ZnS in P6_3mc, No. 186, external pressure of 5 GPa by GGA-PBEsol → static dielectric constant 8.4; vs experiment: ZnS (phase not stated) at ambient pressure: static permittivity 8.7
Ru2Er2O7 in Fd-3m, No. 227 by PBEsol+U → static dielectric constant 20.0